DFT results

TiHgCu2S4 (I-42m) by PET-OMAD-S (machine-learned potential) -> conventional cell volume (Z = 2) 312.8 Å³
cyclododecasulfur (sulphur) by DFT-LDA -> cell volume (24 atoms) 551.3 Å³
PbSnRh6 (Cmmm) by SOGGA -> unit cell volume (16 atoms) 240.5 Å³, volume per atom 15.03 Å³
GaNi8Ge2 (Immm) by r²SCAN -> cell volume 254.6 Å³, number of formula units Z 2, volume per atom 11.57 Å³
BiSbTeSe2 (R3m) by r²SCAN -> cell volume V (hexagonal axes, Z = 3) 468.0 Å³
antiperovskite Sc3BIn by revTPSS -> unit cell volume 101.3 Å³, number of atoms in the cell 5
AlTaO4 (P2/c) by GGA-PBE -> unit-cell volume 124.0 Å³, number of formula units Z 2, volume per atom 10.33 Å³
LiIO3 (P63) by r²SCAN0 -> conventional cell volume 131.0 Å³, number of formula units Z 2
Na3Fr2Br4Cl (C2/m) by GGA-PBEsol -> volume of the unit cell 680.7 Å³, number of atoms in the cell 20, volume per atom 34.04 Å³
W2TiTa (Imm2) by GGA-PBEsol -> volume of the unit cell 129.2 Å³, number of formula units Z 2, volume per atom 16.15 Å³
Al3Au2IrZrHf2 (Amm2) by MACE-MPA-0 (machine-learned potential) -> unit cell volume (Z = 2) 326.1 Å³, volume per atom 18.12 Å³
dimolybdenum nitride (P63/mmc) by TM -> unit cell volume (6 atoms) 72.08 Å³
Pt6PdMg (P4/mmm) by r²SCAN -> volume of the conventional unit cell (Z = 1) 121.3 Å³, volume per atom 15.16 Å³
CoTa7Ge2 (Cmc21) by GGA-PBE -> cell volume V (40 atoms) 687.2 Å³, volume per atom 17.18 Å³
W2TaB6 (P6/mmm) by GGA-PBEsol -> cell volume (9 atoms) 79.39 Å³
TaNb2CN2 (Immm) by PET-OMat-S (machine-learned potential) -> volume of the unit cell 134.6 Å³, number of atoms in the cell 12